Simulation summary

Formula & Space group & System & Functional & Remark & Substitution energy E$_{sub}$ [eV] \\
\hline
Pt$_{2}$Te & P6$_{3}$/mmc & I replacing Te, 1 out of 8 & vdW-DF3-opt1 & - & 0.8 \\
SrBa$_{2}$Cl$_{6}$ & P$\bar{6}$2m & S replacing Cl (12-fold site), 1 out of 36 & AM05 & doubtful: it includes the strain energy of another functional's geometry & 3.5 \\
Sn$_{2}$La$_{2}$O$_{7}$ & Fd$\bar{3}$m & Ti replacing La, 1 out of 8 & HSE06 & doubtful: it includes the strain energy of another functional's geometry & 2.2 \\
rutile IrO$_{2}$ & - & Li replacing Ir, 1 out of 8 & HSE06 & - & -0.3 \\
Hf3Ti2Ge3 & P63/mcm & Ga substituting for Ge, 1 in 12 & HSE06 & - & 0.6 \\
ordered Mg$_{0.75}$Cd$_{0.25}$O & Pmn2$_{1}$ & Hg replacing Cd, 1 out of 4 & LDA & doubtful: it includes the strain energy of another functional's geometry & 1.5 \\
AlGa$_{3}$P$_{3}$As & Pmm2 & Te replacing P (site 3 of 6), 1 out of 12 & PBEsol & - & 1.4 \\
WSrO$_{4}$ & C2/c & Ag replacing W, 1 out of 4 & r²SCAN & doubtful: two programs disagree under PBEsol & 14.6 \\
AlRhU & P$\bar{6}$2m & Ir replacing Rh (next to 6 Al and 3 U), 1 out of 9 & MACE-MPA-0 (machine-learned potential) & - & -0.2 \\
Ba$_{4}$PI$_{5}$ & P$\bar{1}$ & Te replacing I (site 3 of 3), 1 out of 15 & r²SCAN+D3(BJ) & doubtful: it includes the strain energy of another functional's geometry & 2.0 \\
MgCu2-type Al$_{2}$Sc & - & Hf replacing Sc, 1 out of 8 & r²SCAN & - & 0.1 \\
MgGeSn$_{2}$O$_{6}$ & R3 & Pb replacing Sn (site 2 of 2), 1 out of 8 & HSE06 & doubtful: it includes the strain energy of another functional's geometry & 2.8 \\
MnCaGe$_{2}$O$_{7}$ & C2 & vanadium replacing Ge, 1 out of 6 & HSE06 & - & -3.9 \\
Al$_{2}$InNAs$_{2}$ & Cm & Si replacing N, 1 out of 6 & PBEsol & - & 2.0 \\
FeCaPN & P4/nmm & Zr replacing Ca, 1 out of 8 & r²SCAN+SOC & doubtful: it includes the strain energy of another functional's geometry & 0.1 \\
InZn$_{4}$Pt$_{3}$Sr$_{2}$ & C222 & Cd replacing Zn (site 1 of 3), 1 out of 12 & BEEF-vdW & - & 0.4 \\
VPd4Cu3 & Pmma & Mo substituting for V, 1 in 4 & SevenNet-l3i5 (machine-learned potential) & - & 0.8 \\
PtRhV$_{6}$ & Pm$\bar{3}$ & Ir replacing Rh, 1 out of 4 & PET-OMAD-S (machine-learned potential) & - & -0.7 \\
LaTi3O7 & P21/m & Cl substituting for O (site 5 of 7), 1 in 28 & WC & doubtful: it includes the strain energy of another functional's geometry & 3.9 \\
Hf2TaS4Te2 & P3m1 & Se substituting for Te (next to 3 Ta), 1 in 8 & PET-OMAD-S (machine-learned potential) & doubtful: it includes the strain energy of another functional's geometry & -0.7 \\
Y3Zr2N4 & P-3m1 & Sn substituting for Zr, 1 in 8 & PBEsol & - & 5.9 \\
In$_{2}$Zr$_{6}$N & Fm$\bar{3}$m & P replacing N, 1 out of 4 & MACE-MPA-0 (machine-learned potential) & - & 1.6 \\
HfTe2 & P63mc & Ta substituting for Hf, 1 in 8 & rVV10 & doubtful & 1.7 \\
Ta6Mo & R-3m & W substituting for Ta (next to 3 Mo and 11 Ta), 1 in 24 & vdW-DF3-opt2 & doubtful: it includes the strain energy of another functional's geometry & 0.0 \\
PtLa$_{2}$Ge$_{3}$ & Pmm2 & Ba replacing La (next to 10 Ge and 2 Pt), 1 out of 8 & PET-OMAD-S (machine-learned potential) & - & 0.9 \\
GaCu$_{2}$AgS$_{4}$ & I$\bar{4}$2m & P replacing S, 1 out of 16 & r²SCAN+D3(BJ)-ATM & doubtful: it includes the strain energy of another functional's geometry & 1.3 \\
SnHfCd$_{2}$O$_{6}$ & R3 & In replacing Sn, 1 out of 4 & r²SCAN & - & 2.5 \\
GaAl2N2P & P1 & Sc substituting for Al (site 3 of 4), 1 in 8 & r²SCAN+SOC & doubtful: it includes the strain energy of another functional's geometry & -1.5 \\
NaTaN2 & I-42d & O substituting for N, 1 in 16 & MACE-MPA-0 (machine-learned potential) & - & -2.8 \\
Hf$_{3}$N & R$\bar{3}$c & Zr replacing Hf, 1 out of 24 & r²SCAN+SOC & doubtful: it includes the strain energy of another functional's geometry & 0.0 \\
SnAlMg$_{4}$ & P4/mmm & Zn replacing Al, 1 out of 4 & PET-OMat-S (machine-learned potential) & - & -0.2 \\
GaMn$_{3}$ & P2$_{1}$/m & Al replacing Ga, 1 out of 8 & r²SCAN & - & -0.5 \\